We ran r2SCAN on LaCuPb (P63/mmc) and found that its formation energy is -0.53 eV/atom.
When barium manganite (P63mc) is calculated with PBE+D3, the formation energy is -2.40 eV/atom.
When hexagonal hafnium diboride is calculated with PBE, the formation energy is -1.01 eV/atom. Experiment gives HfB2 (P6/mmm) a formation enthalpy of -328.9 kJ/mol (hexagonal, 298 K).
When Ca3LaTl4 (R-3m) is calculated with r2SCAN, the formation energy is -0.54 eV/atom.